First-principles data

Q: What does PBEsol give for GaAs (P63/mmc)?
A: The unit cell volume (Z = 2) is 77.17 Å³ and the volume per atom is 19.29 Å³.

Q: What does PBEsol give for Zr6PdZn (Pm-3)?
A: The volume of the unit cell is 158.3 Å³ and the number of formula units Z is 1.

Q: What does PBE+U give for BaMn2Nb2O9 (Cmc21)?
A: The unit cell volume (56 atoms) is 775.6 Å³.

Q: What does SG4 give for Ga6N2P2BiSb (P1)?
A: The cell volume V is 228.8 Å³ and the number of formula units Z is 1.

Q: What does r2SCAN give for Cs3KLi2(PO4)2 (P21/m)?
A: The volume of the unit cell is 561.6 Å³ and the number of formula units Z is 2.

Task: estimate the PBE result for HfGeTi2O8 (P2).
Answer: cell volume V 146.1 Å³ and number of atoms in the cell 12

Task: estimate the SevenNet-l3i5 (machine-learned potential) result for Ba2AlInO5 (Fmm2).
Answer: conventional cell volume 586.5 Å³ and number of formula units Z 4

Task: estimate the PBEsol result for In3PAs2 (Imm2).
Answer: conventional cell volume 326.7 Å³, number of atoms in the cell 12 and volume per atom 27.23 Å³

Q: What does vdW-DF3-opt1 give for Sc2AuAl (P4/mmm)?
A: The cell volume V is 76.70 Å³ and the number of atoms in the cell is 4.

Task: estimate the r2SCAN result for RaAuH3 (P4/mbm).
Answer: unit cell volume 153.8 Å³ and number of formula units Z 2

Q: What does r2SCAN give for Zr2BS (R-3m)?
A: The unit-cell volume (hexagonal axes, 12 atoms) is 197.8 Å³.

Task: estimate the PBE+D3(BJ) result for AsSbCl3I3 (P3).
Answer: conventional cell volume (Z = 1) 276.9 Å³ and volume per atom 34.61 Å³

Q: What does r2SCAN+SOC give for Sr4BaZn (P4/mmm)?
A: The unit cell volume (Z = 1) is 288.6 Å³.

Task: estimate the SCAN+rVV10 result for rhombohedral BiFeO3 (R3c).
Answer: unit cell volume (hexagonal axes) 366.3 Å³ and number of atoms in the cell 30

Task: estimate the LCBOP (force field) result for diamond (C).
Answer: unit cell volume (8 atoms) 45.32 Å³ and volume per atom 5.665 Å³

Q: What does rev-vdW-DF2 give for 1T-HfS2 (P-3m1)?
A: The volume of the unit cell (Z = 1) is 65.84 Å³.

Task: estimate the r2SCAN+rVV10 result for Rb2Mg2InBr7 (I4/mmm).
Answer: volume of the conventional unit cell 752.6 Å³ and number of formula units Z 2

Task: estimate the BEEF-vdW result for MgPbSn2Te4 (P2/m).
Answer: conventional cell volume (8 atoms) 265.1 Å³

Q: What does HSE06 give for Pt2Cu7 (P-31m)?
A: The volume of the conventional unit cell is 115.8 Å³ and the number of formula units Z is 1.

Task: estimate the PBEsol result for CaEu2La3Zn3In3 (Imm2).
Answer: conventional cell volume (24 atoms) 652.4 Å³

Q: What does PET-OMat-S (machine-learned potential) give for CrMoCN (R3m)?
A: The conventional cell volume (hexagonal axes) is 115.2 Å³ and the number of formula units Z is 3.

Task: estimate the PBEsol result for Rb2HfF4Cl2 (C2/m).
Answer: unit cell volume (Z = 2) 401.5 Å³

Task: estimate the PET-OMAD-S (machine-learned potential) result for Si4SnGe3 (Pm-3m).
Answer: cell volume (8 atoms) 148.2 Å³

Q: What does vdW-DF-cx give for FeNiCl6 (P-31m)?
A: The unit cell volume is 166.3 Å³ and the number of atoms in the cell is 8.

Q: What does PET-OMAD-S (machine-learned potential) give for Mo2RuCu (P4mm)?
A: The cell volume V (4 atoms) is 55.76 Å³ and the volume per atom is 13.94 Å³.

Q: What does PBEsol give for La3Mg5ScGa6 (F222)?
A: The cell volume V is 1356 Å³, the number of formula units Z is 4 and the volume per atom is 22.61 Å³.

Task: estimate the r2SCAN result for AlHf4N3 (P63/mmc).
Answer: unit cell volume 217.8 Å³, number of atoms in the cell 16 and volume per atom 13.61 Å³

Q: What does PBEsol give for HfMnCoGe (F-43m)?
A: The unit-cell volume is 208.7 Å³ and the number of formula units Z is 4.

Task: estimate the PBEsol result for RbScS2 (P63/mmc).
Answer: volume of the unit cell (8 atoms) 187.4 Å³

Task: estimate the r2SCAN+rVV10 result for PtNi2Co3 (P4/mmm).
Answer: cell volume 69.25 Å³, number of atoms in the cell 6 and volume per atom 11.54 Å³

Task: estimate the r2SCAN result for phenakite-type BeP2N4.
Answer: volume of the conventional unit cell (hexagonal axes) 1167 Å³, number of atoms in the cell 126 and volume per atom 9.260 Å³

Q: What does r2SCAN give for AlBr2O4(ClO2) (P1)?
A: The volume of the unit cell (Z = 1) is 176.8 Å³ and the volume per atom is 17.68 Å³.